[MACE-MPA-0 (machine-learned potential)] AlPt₂Y in P6₃/mmc: elastic constant C44 = 55.27 GPa, Poisson's ratio (Hill average) = 0.304, longitudinal speed of sound in a polycrystal = 4.136 km/s, transverse speed of sound in a polycrystal = 2.194 km/s, elastic Debye temperature = 272.9 K
[SevenNet-0 (machine-learned potential)] V3Ta2WC6 in P4mm: elastic constant C44 = 35.57 GPa, Poisson's ratio (Hill average) = 0.416, longitudinal speed of sound in a polycrystal = 6.240 km/s, transverse speed of sound in a polycrystal = 2.372 km/s, elastic Debye temperature = 371.1 K
[PET-MAD-S 1.6 (machine-learned potential)] Ru₅Zr₄Sc in P4/mmm: elastic constant C44 = 40.82 GPa, Poisson's ratio (Hill average) = 0.293, longitudinal speed of sound in a polycrystal = 5.091 km/s, transverse speed of sound in a polycrystal = 2.753 km/s, elastic Debye temperature = 353.8 K
[MACE-MPA-0 (machine-learned potential)] Ni₃Ru₃Ge₂Si in P6̄2m: elastic constant C44 = 110.6 GPa, Poisson's ratio (Hill average) = 0.329, longitudinal speed of sound in a polycrystal = 5.711 km/s, transverse speed of sound in a polycrystal = 2.881 km/s, elastic Debye temperature = 411.9 K
[DFT (PBEsol)] CaMgLaGa in F-43m: elastic constant C44 = 37.98 GPa, Drude plasma energy (mean over directions) = 2.801 eV, resistivity times mean free path, ρλ (mean over directions) = 30.71 10⁻¹⁶ Ω m², Poisson's ratio (Hill average) = 0.233, longitudinal speed of sound in a polycrystal = 4.223 km/s, transverse speed of sound in a polycrystal = 2.490 km/s
[PET-OMat-S (machine-learned potential)] GaMgYLa in P4mm: elastic constant C44 = 37.07 GPa, highest zone-centre vibration of the computed cell = 197.6 cm⁻¹, Poisson's ratio (Hill average) = 0.288, longitudinal speed of sound in a polycrystal = 3.763 km/s, transverse speed of sound in a polycrystal = 2.052 km/s, elastic Debye temperature = 227.0 K
[PET-OMAD-S (machine-learned potential)] PbAg₂MgS₄ in P4̄2m: elastic constant C44 = 24.11 GPa, Poisson's ratio (Hill average) = 0.361, longitudinal speed of sound in a polycrystal = 3.950 km/s, transverse speed of sound in a polycrystal = 1.840 km/s, elastic Debye temperature = 213.8 K
[DFT (PBEsol)] CaLaPt2Zn2 in P-3m1: elastic constant C44 = 25.71 GPa, Poisson's ratio (Hill average) = 0.383, longitudinal speed of sound in a polycrystal = 3.188 km/s, transverse speed of sound in a polycrystal = 1.389 km/s, elastic Debye temperature = 170.1 K
[EAM (force field)] Co2Ag2Cu3 in I4mm: elastic constant C44 = 63.51 GPa, Poisson's ratio (Hill average) = 0.360, longitudinal speed of sound in a polycrystal = 4.432 km/s, transverse speed of sound in a polycrystal = 2.074 km/s, elastic Debye temperature = 292.3 K
[MACE-MPA-0 (machine-learned potential)] NiRhCaSi₂ in I4̄m2: elastic constant C44 = 55.07 GPa, Poisson's ratio (Hill average) = 0.279, longitudinal speed of sound in a polycrystal = 5.479 km/s, transverse speed of sound in a polycrystal = 3.035 km/s, elastic Debye temperature = 398.0 K
[hybrid DFT (HSE06)] Fe₂LaSi in R3̄m (remark: doubtful): elastic constant C44 = 8.51 GPa, Poisson's ratio (Hill average) = 0.342, longitudinal speed of sound in a polycrystal = 4.339 km/s, transverse speed of sound in a polycrystal = 2.127 km/s, elastic Debye temperature = 262.2 K
[EAM (force field)] Pd₃Mo in P6₃/mmc: elastic constant C44 = 25.43 GPa, Poisson's ratio (Hill average) = 0.394, longitudinal speed of sound in a polycrystal = 4.240 km/s, transverse speed of sound in a polycrystal = 1.775 km/s, elastic Debye temperature = 239.1 K
[PET-OMat-S (machine-learned potential)] Sc3CoMn2 in P4/mmm: elastic constant C44 = 56.51 GPa, Poisson's ratio (Hill average) = 0.224, longitudinal speed of sound in a polycrystal = 4.643 km/s, transverse speed of sound in a polycrystal = 2.769 km/s, elastic Debye temperature = 357.4 K
[PET-OMat-S (machine-learned potential)] Na3Eu3Sb2Bi in P-62m: elastic constant C44 = 25.03 GPa, Poisson's ratio (Hill average) = 0.239, longitudinal speed of sound in a polycrystal = 3.025 km/s, transverse speed of sound in a polycrystal = 1.770 km/s, elastic Debye temperature = 185.3 K
[Stillinger-Weber (force field)] Hg₄CdTe₅ in R3m: elastic constant C44 = 13.89 GPa, Poisson's ratio (Hill average) = 0.338, longitudinal speed of sound in a polycrystal = 2.870 km/s, transverse speed of sound in a polycrystal = 1.422 km/s, elastic Debye temperature = 147.0 K
[DFT (PBEsol)] Ba3CaFe2O9 in P-3m1 (remark: not the ground state): elastic constant C44 = 76.17 GPa, highest zone-centre vibration of the computed cell = 745.6 cm⁻¹, largest spin moment on one atom = 2.163 μB, Poisson's ratio (Hill average) = 0.249, longitudinal speed of sound in a polycrystal = 6.027 km/s, transverse speed of sound in a polycrystal = 3.483 km/s